First-principles data

DFT-HSE06 gives RbCsAuBi in Ama2 a unit-cell volume of 687.8 Å³, a number of atoms in the cell of 16 and a volume per atom of 42.99 Å³.
DFT-r2SCAN gives Ag3AsSe3 in R3c a unit-cell volume (hexagonal axes, Z = 6) of 1004 Å³ and a volume per atom of 23.91 Å³.
DFT-PBE gives hexagonal CaLi2 a unit-cell volume (12 atoms) of 332.6 Å³.
DFT-r2SCAN gives beta-lithium arsenate a unit-cell volume (16 atoms) of 165.8 Å³.
rev-vdW-DF2 predicts that ZrNbMo2S8 in P-6m2 has a unit-cell volume of 230.4 Å³ and a number of atoms in the cell of 12.
PET-OMAD-S (machine-learned potential) gives TiO2-II in Pbcn a unit-cell volume of 121.5 Å³ and a number of atoms in the cell of 12.
r2SCAN+rVV10 predicts that CsIr2B2 in P4/mmm has a unit-cell volume (Z = 1) of 97.85 Å³ and a volume per atom of 19.57 Å³.
WC predicts that CdAu2Zn in P4/mmm (remark: doubtful: it relaxed to a cell whose proportions differ from the given one's by over 8%) has a unit-cell volume (4 atoms) of 67.81 Å³.
DFT-PBEsol gives TaIr3Al2 in P4/mmm a unit-cell volume of 84.54 Å³ and a number of atoms in the cell of 6.
SevenNet-l3i5 (machine-learned potential) gives Ba2TcSe4 in I4/mmm (remark: doubtful: it relaxed to a cell whose proportions differ from the given one's by over 8%) a unit-cell volume of 412.8 Å³ and a number of atoms in the cell of 14.
SevenNet-l3i5 (machine-learned potential) gives lanthanum ferrite in Imma a unit-cell volume of 250.9 Å³, a number of formula units Z of 4 and a volume per atom of 12.55 Å³.
DFT-r2SCAN predicts that ZrTiSi in I4/mmm has a unit-cell volume of 210.8 Å³ and a number of formula units Z of 4.
MACE-MPA-0 (machine-learned potential) gives zirconium nitride in P63/mmc a unit-cell volume of 49.11 Å³, a number of formula units Z of 2 and a volume per atom of 12.28 Å³.
DFT-PBE gives indium nitride in F-43m a unit-cell volume (8 atoms) of 128.9 Å³.
DFT-r2SCAN gives LuPtSi in Fdd2 a unit-cell volume (24 atoms) of 461.6 Å³ and a volume per atom of 19.23 Å³.
r2SCAN+rVV10 predicts that SnPSe in Pnna has a unit-cell volume of 665.1 Å³ and a number of atoms in the cell of 24.
DFT-HSE06 gives Ti4Rh2Pt2Cu3AgAl4 in I-42m a unit-cell volume (32 atoms) of 460.2 Å³.
r2SCAN+rVV10 gives L12 CrPd3 (remark: not the ground state) a unit-cell volume of 58.45 Å³ and a number of formula units Z of 1.
SevenNet-l3i5 (machine-learned potential) predicts that Hf3Co3Ge2Si in P-6 has a unit-cell volume (Z = 1) of 134.6 Å³ and a volume per atom of 14.96 Å³.
r2SCAN+rVV10 predicts that Ni2Zr3S6 in P31m has a unit-cell volume (11 atoms) of 200.0 Å³.
DFT-r2SCAN predicts that Sc2ON in R-3m has a unit-cell volume (hexagonal axes) of 134.0 Å³ and a number of atoms in the cell of 12.
DFT-r2SCAN gives CaBe(CO3)2 in I-42d a unit-cell volume (Z = 4) of 435.2 Å³ and a volume per atom of 10.88 Å³.
DFT-r2SCAN predicts that Ti5Sn4 in P63/mcm has a unit-cell volume of 342.9 Å³ and a number of formula units Z of 2.
vdW-DF3-opt2 gives zircon-type yttrium arsenate a unit-cell volume (Z = 4) of 315.6 Å³ and a volume per atom of 13.15 Å³.